Simulation summary

- ordered CdTe<sub>0.75</sub>Se<sub>0.25</sub> (P-43m), electrons in the conduction band: HSE06 + spin-orbit coupling highest power factor over relaxation time (300 K) 1.2 ×10¹⁰ W/(m K² s), highest power factor over relaxation time (600 K) 3.4 ×10¹⁰ W/(m K² s), highest power factor over relaxation time (900 K) 6.1 ×10¹⁰ W/(m K² s)